compound & space group & functional & result \\
\hline
GdFeO3-type BiMnO$_3$ & - & r2SCAN meta-GGA & conventional cell volume 237.4 Å³; number of formula units Z 4; volume per atom 11.87 Å³ \\
GaTaSe$_4$ & Cmmm, No. 65 & PET-OMat-S (machine-learned potential) & conventional cell volume (Z = 2) 298.5 Å³ \\